1. Y3Tc5NiSi6 in F222: PBEsol, quasi-harmonic to first order, at constant pressure constant-pressure heat capacity at 300 K calculated with PBEsol 344 J/(mol K)
2. BeNa2Si3 in Pmma: a learned potential, harmonic, at constant volume, on a structure that the potential relaxed and DFT didn't harmonic heat capacity at 298 K by a learned potential 127.8 J/(mol K)
3. wurtzite ZnS in P63mc, 5 GPa: PET-OMAD-S (machine-learned potential) third-law entropy at 298.15 K 56.80 J/(mol K); vs experiment: ZnS (sphalerite, F-43m) at ambient pressure: standard entropy = 57.7 J/(mol K) (298.15 K)
4. SnPb3Te4 in R-3m: PBEsol, harmonic, at constant volume PBEsol harmonic phonon heat capacity CV at 298 K 197.6 J/(mol K)
5. GeSi5 in I-4m2: PET-OMAD-S (machine-learned potential) lowest optical phonon frequency at Γ (imaginary shown as negative) 105.7 cm-1, directionally averaged linear coefficient of thermal expansion (CTE) at 300 K 2.469 ppm/K, Grüneisen γ(300 K) 0.371, Cp at 300 K 123.84 J/(mol K), third-law entropy at 298.15 K 132.72 J/(mol K)
6. InPd2Na in I4/mmm, temperature: 300: self-consistent phonons (a learned potential corrected by PBEsol, on DFT's structure as the potential relaxed it when warm) SCPH phonon entropy at 300 K using a machine-learned potential corrected to PBEsol 150.4 J/(mol K), lowest dynamically stable temperature from SCPH with a PBEsol-corrected potential 0.0 K
7. SiGe in P-3m1: DFT-PBEsol lowest optical phonon frequency at Γ (imaginary shown as negative) 72.22 cm-1, directionally averaged linear coefficient of thermal expansion (CTE) at 300 K 3.680 ppm/K, linear thermal expansivity normal to the c-axis at 300 K 3.495 ppm/K, linear thermal expansivity along c at 300 K 4.051 ppm/K, Grüneisen γ(300 K) 0.532, Cp at 300 K 43.30 J/(mol K)
8. InAlCdSe4 in I-4: DFT-PBEsol direction-averaged optical dielectric constant 7.340, directionally averaged linear coefficient of thermal expansion (CTE) at 300 K 9.018 ppm/K, Grüneisen γ(300 K) 0.610, Cp at 300 K 165.06 J/(mol K), third-law entropy at 298.15 K 267.12 J/(mol K), n∞ (orientational average) 2.709
9. marcasite-type FeSe2 in Pnnm: PET-OMAD-S (machine-learned potential) lowest optical phonon frequency at Γ (imaginary shown as negative) 140.6 cm-1, directionally averaged linear coefficient of thermal expansion (CTE) at 300 K 9.122 ppm/K, Grüneisen γ(300 K) 1.454, Cp at 300 K 69.03 J/(mol K), third-law entropy at 298.15 K 80.10 J/(mol K); vs experiment: heat capacity = 72.9 J/(mol K) (298 K), standard entropy = 20.76 cal/(mol K) (ferroselite, 298 K)
10. TaN in I41md: DFT-PBEsol lowest optical phonon frequency at Γ (imaginary shown as negative) 168.1 cm-1, directionally averaged linear coefficient of thermal expansion (CTE) at 300 K 4.209 ppm/K, linear thermal expansivity normal to the c-axis at 300 K 4.310 ppm/K, linear thermal expansivity along c at 300 K 4.005 ppm/K, Grüneisen γ(300 K) 1.579, Cp at 300 K 37.44 J/(mol K); vs experiment: TaN (phase not stated): linear thermal expansion coefficient = 3.6 10⁻⁶/K (300 to 973 K); TaN (ε, hexagonal, P-62m): heat capacity = 41 J/(mol K)
11. V2NiS4 in Fd-3m, double counting: fixed, kelvin: 600: PBEsol+DMFT at 600 K with a fixed double counting magnetic-ion character at the poorer band edge in DMFT, set to 0 if gapless or if a wide band determines the gap 0.0 %, electronic heat capacity coefficient by DMFT 32.9 mJ/(mol K²)
12. NaSiBO4 in I-4, temperature: 300: self-consistent phonons (a learned potential corrected by r²SCAN, on DFT's structure as the potential relaxed it when warm) F_vib(300 K, SCPH, r2SCAN-corrected MLIP) 83.9 meV atom⁻¹, SCPH vibrational entropy S_vib at 300 K (r2SCAN-corrected potential) 93.8 J/(mol K), dynamical stabilization temperature (SCPH, r2SCAN-corrected potential) 0.0 K
13. matlockite-type BaFCl in P4/nmm, at 1.5 GPa: PET-OMAD-S (machine-learned potential) third-law entropy at 298.15 K 104.97 J/(mol K)
14. Ga2InCs3S6 in C2/c: a learned potential, harmonic, on a structure that the potential relaxed and DFT didn't ω_upper/ω_lower of the lowest phonon gap (MLIP, 1 if none) 1.07, zero-point energy from a machine-learned potential 31.2 meV atom⁻¹, vibrational entropy at 298 K from a machine-learning potential 472 J/(mol K)
15. CrLi2O3 in Fddd: a learned potential, quasi-harmonic to first order, at constant pressure, on a structure that the potential relaxed and DFT didn't constant-pressure heat capacity at 300 K from a machine-learning potential 112.2 J/(mol K)
16. MgSiS3 in R-3: PET-OMAD-S (machine-learned potential) lowest optical phonon frequency at Γ (imaginary shown as negative) 149.6 cm-1, directionally averaged linear coefficient of thermal expansion (CTE) at 300 K 9.855 ppm/K, Grüneisen γ(300 K) 1.228, Cp at 300 K 108.50 J/(mol K), third-law entropy at 298.15 K 111.80 J/(mol K)